{"compound": "rhombohedral H3OCl", "space_group": "R3m, #160", "method": "r2SCAN+D3(BJ)", "remark": "doubtful: two programs disagree under rVV10", "volume of the conventional unit cell (hexagonal axes) [Å³]": 166.4, "number of formula units Z": 3, "volume per atom [Å³]": 11.09}
{"compound": "trigonal MgAg2Te2", "space_group": "P-3m1, #164", "method": "LDA", "unit cell volume (5 atoms) [Å³]": 117.8, "volume per atom [Å³]": 23.56}
{"compound": "hexagonal CaCo2B2", "space_group": "P6222, #180", "method": "r2SCAN", "volume of the conventional unit cell (Z = 3) [Å³]": 178.2}
{"compound": "KCu2Se2", "space_group": "I4/mmm", "method": "r2SCAN+rVV10", "unit cell volume [Å³]": 208.9, "number of formula units Z": 2, "volume per atom [Å³]": 20.89}
{"compound": "cubic Laves phase ZrCo2", "method": "LDA", "conventional cell volume [Å³]": 306.0, "number of formula units Z": 8}
{"compound": "monoclinic Cu3HgTe2", "space_group": "C2/m, #12", "method": "r2SCAN+rVV10", "conventional cell volume [Å³]": 525.8, "number of atoms in the cell": 24}
{"compound": "BaSrO2", "space_group": "Pmmn", "method": "HSE06", "unit cell volume (8 atoms) [Å³]": 152.9}
{"compound": "Ru2Rh3Ag3", "space_group": "Pmm2", "method": "SevenNet-l3i5 (machine-learned potential)", "conventional cell volume [Å³]": 123.5, "number of formula units Z": 1}
{"compound": "rhombohedral ScGa3O6", "space_group": "R3, #146", "method": "r2SCAN", "volume of the conventional unit cell (hexagonal axes, Z = 3) [Å³]": 304.2}
{"compound": "TlTe", "space_group": "I4/mcm", "method": "PBE", "unit cell volume [Å³]": 557.8, "number of atoms in the cell": 16}
{"compound": "rhombohedral AgPbI3", "space_group": "R-3, #148", "method": "r2SCAN+rVV10", "conventional cell volume (hexagonal axes) [Å³]": 1153, "number of formula units Z": 6}
{"compound": "tetragonal KLi2VO4", "space_group": "I-42m, #121", "method": "HSE06", "volume of the conventional unit cell (Z = 2) [Å³]": 201.6}
{"compound": "triclinic Li8Sn11RuBr32", "space_group": "P1, #1", "method": "HSEsol", "volume of the conventional unit cell [Å³]": 1529, "number of atoms in the cell": 52}
{"compound": "Au3Cu", "space_group": "Pm-3m", "method": "PBEsol", "volume of the conventional unit cell [Å³]": 63.80, "number of atoms in the cell": 4, "volume per atom [Å³]": 15.95}
{"compound": "orthorhombic TlCeFeS3", "space_group": "Cmcm, #63", "method": "r2SCAN+rVV10", "unit-cell volume (24 atoms) [Å³]": 602.2, "volume per atom [Å³]": 25.09}
{"compound": "Cd4SeS3", "space_group": "I-42m", "method": "HSE06", "cell volume V [Å³]": 421.3, "number of formula units Z": 2}